Computed values

Crystal & Space group & Functional & Remark & Result \\
\hline
hexagonal AlZr₄PN₂ & P6̄m2, hexagonal & DFT-r2SCAN & - & cell volume 126.8 Å³; number of formula units Z 1; volume per atom 15.85 Å³ \\
Al3GaP2N2 & Cmc21 & DFT-PBE & - & cell volume 488.4 Å³; number of formula units Z 4 \\
monoclinic Ni₃IrSi₄ & Pm, monoclinic & SevenNet-l3i5 (machine-learned potential) & - & cell volume 103.0 Å³; number of atoms in the cell 8 \\
tetragonal RhFe₂Mo & I4/mmm, tetragonal & DFT-r2SCAN & doubtful & cell volume 106.3 Å³; number of atoms in the cell 8 \\
hexagonal ZrBe₂ & P6/mmm, hexagonal & r2SCAN+D3(BJ) & - & cell volume (3 atoms) 40.21 Å³ \\
trigonal Zn₅Cd₃S₈ & P3m1, trigonal & DFT-PBEsol & - & cell volume 339.7 Å³; number of formula units Z 1; volume per atom 21.23 Å³ \\
CuAu-ordered GaAs₀.₅P₀.₅ & - & PET-OMat-S (machine-learned potential) & - & cell volume (4 atoms) 89.15 Å³ \\
rock-salt ytterbium(II) selenide & - & PBE+D3 & - & cell volume 190.6 Å³; number of atoms in the cell 8 \\